First-principles data

rhombohedral LaGaO3 (R-3c), +2.4% uniaxial strain along [1-100] / r2SCAN / lowest optical phonon at the zone centre (negative if imaginary): 31.23 cm⁻¹ / mean electronic relative permittivity: 4.662 / long-wavelength refractive index (mean over directions): 2.159
BiGaTeO6 (No. 149), tellurium-on-gallium antisite defect, in the growth that favours it most / r²SCAN with HSE06 band edges (remark: further charges may be stable) / formation energy with Fermi level at valence band top (charge +3): -3.38 eV / formation energy with Fermi level at valence band top (charge +2): -1.15 eV / formation energy with Fermi level at valence band top (charge +1): 0.01 eV
lithium metahafnate (No. 15), nitrogen on the oxygen site, site 4c at 0.25 0.25 0 / r²SCAN with HSE06 band edges (remark: further charges may be stable) / transition level above valence band (+1/0): 1.55 eV / transition level below conduction band (+1/0): 4.47 eV / transition level above valence band (0/-1): 2.12 eV / transition level below conduction band (0/-1): 3.90 eV
yttrium aluminium monoclinic (Y4Al2O9), at 300 K / r2SCAN / median free path (heat carriers): 51 nm / median speed (heat carriers): 3.6 km/s / median lifetime (heat carriers): 12 ps
Rb2UO4 (I4/mmm), at 300 K / r2SCAN / frequency below which heat is carried in 100 nm grains (50%): 82 cm-1 / frequency below which heat is carried in 100 nm grains (90%): 412 cm-1
Ba2ScBiO6 (No. 148), -1% biaxial strain in the (0001) plane / r2SCAN (remark: doubtful; without LO-TO splitting) / highest zone-center phonon frequency: 729 cm-1
CaBi(BO3)2 (R-3) / r²SCAN shifted to the HSE06 gap / direct absorption at 589 nm: 0.00 per μm
K7NaZn2O6 (P-1) / r2SCAN / energy above hull: 0.0 meV/atom / cohesive energy: 3.10 eV/atom / density: 2.92 g/cm³
K3Cu3As2 (R-3m) / r2SCAN / electrons per atom (filled shells, K 3p): 6.0 / band centre from the valence band top (filled shells, K 3p): -14.56 eV / electrons per atom (filled shells, Cu 3d): 9.8 / band centre from the valence band top (filled shells, Cu 3d): -1.99 eV / electrons per atom (filled shells, As 4s): 1.7 / band centre from the valence band top (filled shells, As 4s): -10.21 eV
Hf2ZrPd3 (P4/mmm) / r2SCAN / site moments (Zr): 0.33 μB
Ir4BiSb3P4 (No. 1) / PET-OMat-S (machine-learned potential) / transverse speed of sound in a polycrystal: 2.824 km/s / elastic Debye temperature: 348.2 K
PbSnSTe (No. 11) / HSE06 / formation energy: -0.39 eV/atom